First-principles data

ZrTiSi$_2$ [Pmn2$_1$] by MACE-MPA-0 (machine-learned potential) => cell volume V 129.7 Å³, number of atoms in the cell 8
La$_2$SSe$_2$ [Immm] by DFT-PBEsol => cell volume 326.2 Å³, number of atoms in the cell 10
Li$_2$NbSbO$_6$ [R3] by optB88-vdW => unit cell volume (hexagonal axes, Z = 3) 341.6 Å³
Zn4S2SeTe [P3m1] by PET-OMat-S (machine-learned potential) => unit cell volume (8 atoms) 186.5 Å³
TaNbC$_2$ [P$\bar{3}$m1] by DFT-r2SCAN => cell volume 47.16 Å³, number of formula units Z 1, volume per atom 11.79 Å³
NaSnAs [P6$_3$mc] by DFT-r2SCAN => cell volume 181.1 Å³, number of atoms in the cell 6
zinc-blende InP [F-43m] by WC => unit cell volume (Z = 4) 207.2 Å³
Li$_3$Ce$_2$ZrSe$_6$ [C2/m] by DFT-r2SCAN => cell volume V (Z = 2) 574.1 Å³
V$_2$WO$_6$ [P$\bar{3}$1m] by r2SCAN+rVV10 => conventional cell volume 90.54 Å³, number of atoms in the cell 9, volume per atom 10.06 Å³
Sr$_2$Ga$_3$Al [Fmmm] by DFT-r2SCAN => unit cell volume 1260 Å³, number of atoms in the cell 48
AgRhO$_2$ [P6$_3$/mmc] by DFT-r2SCAN => volume of the unit cell 102.0 Å³, number of formula units Z 2
CaRhN [P4/mmm] by MS-PBEl => unit cell volume (Z = 1) 49.90 Å³
wurtzite GaP by DFT (LDA) => unit cell volume (Z = 2) 78.81 Å³
rocksalt GeS [Fm$\bar{3}$m] by SG4 => unit cell volume 149.4 Å³, number of formula units Z 4
Ca$_2$IrGaN [P4/mmm] by DFT-HSE06 => cell volume (5 atoms) 95.34 Å³
Mn$_4$Rh$_3$Ga$_2$ [P$\bar{1}$] by DFT-r2SCAN => conventional cell volume (18 atoms) 252.2 Å³